Simulation summary

According to r²SCAN+rVV10, Ni2RhTe6 (P-31m) has an electrons per atom (filled shells, Te 5p) of 4.1 and a band centre from the Fermi level (filled shells, Te 5p) of -3.52 eV.

According to r²SCAN+rVV10, YScBiSe (R3m) has an electrons per atom (filled shells, Y 4d) of 2.1, an electrons per atom (filled shells, Sc 3d) of 1.8, a band centre from the Fermi level (filled shells, Sc 3d) of -2.51 eV, an electrons per atom (filled shells, Bi 6s) of 1.6, a band centre from the Fermi level (filled shells, Bi 6s) of -10.88 eV and an electrons per atom (filled shells, Bi 6p) of 3.8.

At the r2SCAN meta-GGA level, LaYPd5Ge2 (P4/mmm) shows an electrons per atom (filled shells, Pd 4d) of 9.3, a band centre from the Fermi level (filled shells, Pd 4d) of -3.30 eV, an electrons per atom (filled shells, Ge 4s) of 1.3, a band centre from the Fermi level (filled shells, Ge 4s) of -9.56 eV, an electrons per atom (filled shells, Ge 4p) of 3.0 and a band centre from the Fermi level (filled shells, Ge 4p) of -3.57 eV.

At the r2SCAN meta-GGA level, Pa2TeO8 (C2/m) shows an electrons per atom (filled shells, Pa 6d) of 1.5, a band centre from the valence band top (filled shells, Pa 6d) of -3.35 eV, an electrons per atom (filled shells, Pa 5f) of 1.4, a band centre from the valence band top (filled shells, Pa 5f) of -1.97 eV, an electrons per atom (filled shells, Te 5s) of 0.7 and a band centre from the valence band top (filled shells, Te 5s) of -9.51 eV.

According to r2SCAN meta-GGA, Zr3GaN (Cmcm) has an electrons per atom (filled shells, N 2p) of 4.0 and a band centre from the Fermi level (filled shells, N 2p) of -4.86 eV.

At the r2SCAN meta-GGA level, Pd3InO6 (Cmmm) shows an electrons per atom (filled shells, O 2p) of 4.8 and a band centre from the Fermi level (filled shells, O 2p) of -4.91 eV.

At the r2SCAN meta-GGA level, Ca8Mn3N8 (C2/m) shows an electrons per atom (filled shells, Mn 3d) of 5.4, a band centre from the Fermi level (filled shells, Mn 3d) of -3.02 eV, an electrons per atom (filled shells, N 2p) of 4.6 and a band centre from the Fermi level (filled shells, N 2p) of -3.13 eV.

At the r2SCAN meta-GGA level, Bi5Ru2O12 (C2/m) shows an electrons per atom (filled shells, O 2p) of 4.9 and a band centre from the valence band top (filled shells, O 2p) of -3.55 eV.

At the r2SCAN meta-GGA level, Mn4AlGeC2 (P-6m2) shows an electrons per atom (filled shells, Ge 4p) of 2.9, a band centre from the Fermi level (filled shells, Ge 4p) of -4.72 eV, an electrons per atom (filled shells, C 2p) of 3.4 and a band centre from the Fermi level (filled shells, C 2p) of -5.48 eV.

At the r2SCAN meta-GGA level, Sc2Pt7Al12 (P-6) shows an electrons per atom (filled shells, Sc 3d) of 1.7, a band centre from the Fermi level (filled shells, Sc 3d) of -2.29 eV, an electrons per atom (filled shells, Pt 5d) of 9.0, a band centre from the Fermi level (filled shells, Pt 5d) of -4.44 eV, an electrons per atom (filled shells, Al 3p) of 2.2 and a band centre from the Fermi level (filled shells, Al 3p) of -4.29 eV.

According to r²SCAN+rVV10, C9H13NOS2 (P21/m) has an electrons per atom (filled shells, N 2p) of 3.3, a band centre from the valence band top (filled shells, N 2p) of -6.27 eV, an electrons per atom (filled shells, S 3p) of 4.0 and a band centre from the valence band top (filled shells, S 3p) of -2.22 eV.

According to r2SCAN meta-GGA, Mn4Ni15Si (P4/mmm) has an electrons per atom (filled shells, Mn 3d) of 5.7, a band centre from the Fermi level (filled shells, Mn 3d) of -2.56 eV, an electrons per atom (filled shells, Ni 3d) of 8.8, a band centre from the Fermi level (filled shells, Ni 3d) of -2.17 eV, an electrons per atom (filled shells, Si 3p) of 3.1 and a band centre from the Fermi level (filled shells, Si 3p) of -5.10 eV.